Calculated properties

When crystalline TaC on amorphous HfO2 is calculated with r²SCAN with HSE06 band edges (remark: a learned potential made the glass; doubtful), the hole barrier is 4.036 eV.